Computed values

Calculations on Sr2B2O5 [#15] with r2SCAN yield a unit cell volume (Z = 4) of 383.0 Å³ and a volume per atom of 10.64 Å³.

Calculations on MgZn3Te4 [#121] with r²SCAN+rVV10 yield a unit cell volume of 470.4 Å³ and a number of formula units Z of 2.

With r2SCAN, we obtain for FrMnBr3 [#194] (remark: not the ground state) a unit cell volume (Z = 2) of 342.6 Å³.

With r2SCAN, we obtain for Ni3Sn2Bi2 [#8] a unit cell volume of 270.8 Å³ and a number of formula units Z of 2.